Simulation summary

half-Heusler TiPtSn (calculated at 600 K) was studied in DFT (r2SCAN), where its 50% thermal conductivity accumulation frequency at 100 nm grain size equals 71 1/cm and its 90% thermal conductivity accumulation frequency at 100 nm grain size equals 163 1/cm.
Within r2SCAN+rVV10, monoclinic Bi1 N1 Sr2 Zn1 (P2₁/m) (calculated at 600 K) is found to have a 50% thermal conductivity accumulation frequency at 100 nm grain size of 42 1/cm and a 90% thermal conductivity accumulation frequency at 100 nm grain size of 103 1/cm.
Within r2SCAN+rVV10, monoclinic ordered CdGeAs₁.₅P₀.₅ (C2) (calculated at 300 K) is found to have a 50% thermal conductivity accumulation frequency at 100 nm grain size of 53 1/cm and a 90% thermal conductivity accumulation frequency at 100 nm grain size of 124 1/cm.
Within DFT (r2SCAN), tetragonal Bi2 Br1 Er1 O4 (P4/mmm) (calculated at 600 K) is found to have a 50% thermal conductivity accumulation frequency at 100 nm grain size of 64 1/cm and a 90% thermal conductivity accumulation frequency at 100 nm grain size of 333 1/cm.
Within DFT (r2SCAN), orthorhombic Ba3 Ge1 Mg1 N4 (Pnna) (calculated at 300 K) is found to have a 50% thermal conductivity accumulation frequency at 100 nm grain size of 58 1/cm and a 90% thermal conductivity accumulation frequency at 100 nm grain size of 364 1/cm.
monoclinic B8 Cu1 Dy2 O16 (P2₁/c) (calculated at 600 K) was studied in DFT (r2SCAN), where its 50% thermal conductivity accumulation frequency at 100 nm grain size equals 95 1/cm and its 90% thermal conductivity accumulation frequency at 100 nm grain size equals 779 1/cm.
Within r2SCAN+U, CoSc2O4 (Fd-3m) (at 600 K) is found to have a 50% thermal conductivity accumulation frequency at 100 nm grain size of 97 1/cm and a 90% thermal conductivity accumulation frequency at 100 nm grain size of 252 1/cm.
GaSbO4 (Cmmm) (at 600 K) was studied in DFT (r2SCAN), where its 50% thermal conductivity accumulation frequency at 100 nm grain size equals 139 1/cm and its 90% thermal conductivity accumulation frequency at 100 nm grain size equals 325 1/cm.
Within DFT (r2SCAN), orthorhombic Cu3 S2 Se2 V1 (Cmm2) (calculated at 300 K) is found to have a 50% thermal conductivity accumulation frequency at 100 nm grain size of 52 1/cm and a 90% thermal conductivity accumulation frequency at 100 nm grain size of 83 1/cm.
NiUO4 (Imma) (at 300 K) was studied in r2SCAN+U, where its 50% thermal conductivity accumulation frequency at 100 nm grain size equals 85 1/cm and its 90% thermal conductivity accumulation frequency at 100 nm grain size equals 380 1/cm.
Within r2SCAN+rVV10, tetragonal Ba2 F2 Te1 (I4/mmm) (calculated at 600 K) is found to have a 50% thermal conductivity accumulation frequency at 100 nm grain size of 59 1/cm and a 90% thermal conductivity accumulation frequency at 100 nm grain size of 125 1/cm.
Within DFT (r2SCAN), monoclinic Ga2 Mg1 O6 Te1 (C2/c) (calculated at 600 K) is found to have a 50% thermal conductivity accumulation frequency at 100 nm grain size of 71 1/cm and a 90% thermal conductivity accumulation frequency at 100 nm grain size of 218 1/cm.